First-principles data

Compound & Symmetry & Case & Method & Remark & Result \\
\hline
Ca3OTe2 & C2/c & - & r2SCAN+rVV10 & - & average electron effective mass 0.97 m_e \\
ZrCuAl & Imm2 & - & DFT (r2SCAN) & - & plasma frequency 3.62 eV; rms electron group velocity at E_F 3.87 ×10⁵ m/s; ρλ 15.1 ×10⁻¹⁶ Ω m²; minimum plasma energy ħω_p 2.85 eV; maximum Drude plasma frequency 4.18 eV; ρλ along the most favorable axis 11.2 ×10⁻¹⁶ Ω m² \\
La₂RhRuO₈ & P1̄ & - & DFT (r2SCAN) & - & hole effective mass m_h* at 12° from the b* axis 2.9 m_e; hole effective mass at 10° from the a axis 8.7 m_e; hole effective mass m_h* at 6° from the (001) normal 22 m_e \\
Sr₂Ir₃ZnGe₄ & P4̄m2 & - & DFT (r2SCAN) & - & plasma frequency 4.11 eV; rms electron group velocity at E_F 4.58 ×10⁵ m/s; ρλ 14.1 ×10⁻¹⁶ Ω m²; minimum plasma energy ħω_p 2.49 eV; maximum Drude plasma frequency 4.71 eV; ρλ along the most favorable axis 10.8 ×10⁻¹⁶ Ω m² \\
La₂YIr & Pnma & - & DFT (r2SCAN) & - & calculated E_gap with SO coupling 0.00 eV \\
SrLa₂S₂F₄ & I4/mmm & Zr_La center & r2SCAN with HSE06 band edges & further charges may be stable & (1+/0) CTL above the VBM 2.15 eV; donor ionization energy (1+/0) 0.59 eV \\
Sr₂PbPuO₆ & P2₁/c & - & hybrid DFT (HSE06) & - & calculated E_g (direct) 1.99 eV \\
LuZnPO & R3̄m & - & DFT (r2SCAN) & - & static relative permittivity 17.9 \\